r²SCAN+rVV10 predicts that BaRhBiAs (space group P4/nmm) has a nearest-neighbour bond length d(Rh–As) of 2.49 Å, a nearest-neighbour Bi–Bi distance of 3.09 Å and a nearest-neighbour bond length d(Ba–As) of 3.48 Å.
r2SCAN gives VCr3Pd12 (space group P4/mmm) a nearest-neighbour Pd–Pd distance of 2.72 Å, a nearest-neighbour bond length d(V–Pd) of 2.72 Å and a nearest-neighbour bond length d(Cr–Pd) of 2.75 Å.